| compound | space group | functional | result |
|---|---|---|---|
| LaCrO4Br | No. 12 | r2SCAN | E_above_hull 0.0 meV per atom; crystal binding energy relative to isolated atoms 5.35 eV/atom; mass density 4.26 g/cm³ |
| CaMg(TeO$_3$)$_2$ | C2/c | r2SCAN | E_above_hull 95 meV per atom; crystal binding energy relative to isolated atoms 4.47 eV/atom; mass density 4.17 g/cm³; E$_{form}$ (SOC) -1.917 eV/atom |
| Ag3VSe2S2 | Cmm2 | r²SCAN+rVV10 | E_above_hull 102 meV per atom; crystal binding energy relative to isolated atoms 3.63 eV/atom; mass density 4.60 g/cm³ |
| Ra$_2$ZnPuO$_6$ | Immm | r²SCAN+U | E_above_hull 0.0 meV per atom; mass density 9.31 g/cm³ |
| GdTlPo$_2$ | R-3m | r²SCAN+rVV10 | E_above_hull 0.0 meV per atom; crystal binding energy relative to isolated atoms 3.85 eV/atom; mass density 8.83 g/cm³; E$_{form}$ (SOC) -0.853 eV/atom |
| TlInGa$_2$F$_8$ | P-3m1 | r2SCAN | E_above_hull 150 meV per atom; crystal binding energy relative to isolated atoms 3.88 eV/atom; mass density 3.81 g/cm³; E$_{form}$ (SOC) -2.430 eV/atom |
| RbNpWO$_6$ | Imma | r2SCAN | E_above_hull 69 meV per atom; crystal binding energy relative to isolated atoms 6.03 eV/atom; mass density 6.45 g/cm³; E$_{form}$ (SOC) -2.695 eV/atom |
| KY2CuS4 | Cmcm | r2SCAN | E_above_hull 0.0 meV per atom; crystal binding energy relative to isolated atoms 5.03 eV/atom; mass density 3.73 g/cm³ |
| AlTi$_2$VO$_6$ | P1 | r²SCAN+U | E_above_hull 37 meV per atom; mass density 4.48 g/cm³ |
| MnWO3F2 | Cmcm | r²SCAN+U | E_above_hull 0.0 meV per atom; mass density 5.80 g/cm³ |
| Y$_2$CI$_2$ | P-3m1 | r²SCAN+rVV10 | E_above_hull 0.0 meV per atom; crystal binding energy relative to isolated atoms 5.07 eV/atom; mass density 5.46 g/cm³; E$_{form}$ (SOC) -1.196 eV/atom |
| C$_{14}$H$_{10}$CoN$_8$O$_2$ | C2/m | r²SCAN+rVV10 | E_above_hull 367 meV per atom; crystal binding energy relative to isolated atoms 5.09 eV/atom; mass density 1.64 g/cm³ |
| LiScPu2O8 | No. 65 | r2SCAN | E_above_hull 66 meV per atom; crystal binding energy relative to isolated atoms 5.73 eV/atom; mass density 7.33 g/cm³; E$_{form}$ (SOC) -2.907 eV/atom |
| K$_3$Ag$_2$NpCl$_9$ | P-3m1 | r²SCAN+U | E_above_hull 54 meV per atom; mass density 3.25 g/cm³ |
| KMnNpO6 | P312 | r²SCAN+U | E_above_hull 130 meV per atom; mass density 5.04 g/cm³ |
| LaCuW2O8 | P-1 | r2SCAN | E_above_hull 26 meV per atom; crystal binding energy relative to isolated atoms 6.33 eV/atom; mass density 6.93 g/cm³; E$_{form}$ (SOC) -2.445 eV/atom |